Simulation summary

Compound & Space group & Functional & Result \\
\hline
Ca2PI & R-3m & HSE06 & calculated direct gap E_g^dir 2.76 eV; ρ 3.31 g/cm^3; energy relative to competing phases -54 meV/atom \\
C4H4N4O & P2_1/c & HSE06 & calculated direct gap E_g^dir 4.82 eV; calculated band-gap energy (incl. SOC) 4.77 eV \\
Cu2FeGeS4 & I-42m & GW (G0W0@r2SCAN) & calculated direct gap E_g^dir 1.23 eV; calculated band-gap energy (incl. SOC) 1.17 eV; Z_VBM 0.62; Z_CBM 0.67 \\
NiIr2O5 & Cc & r2SCAN+U & calculated direct gap E_g^dir 0.14 eV \\
CsRbPdH2 (cesium rubidium palladium hydride) & R3m & HSE06 & calculated direct gap E_g^dir 2.86 eV; calculated band-gap energy (incl. SOC) 2.66 eV \\
ordered Hf0.5Ti0.5CoSb & Pm & HSE06 & calculated direct gap E_g^dir 1.42 eV; calculated band-gap energy (incl. SOC) 1.42 eV; calculated minimum direct band gap with spin-orbit coupling 1.43 eV \\
ordered Mg0.4Zn0.6Se & C2 & HSE06 & calculated direct gap E_g^dir 2.83 eV; calculated band-gap energy (incl. SOC) 2.69 eV; ρ 4.35 g/cm^3; energy relative to competing phases 12 meV/atom \\
HgSc2S4 (mercury scandium sulfide) & Fd-3m & HSE06 & calculated direct gap E_g^dir 1.13 eV; calculated band-gap energy (incl. SOC) 1.10 eV; calculated minimum direct band gap with spin-orbit coupling 1.10 eV \\